Calculated properties

[hybrid DFT (HSE06)] Ba3Cr2NpO9 [P-3m1]: computed band-gap energy = 2.7 eV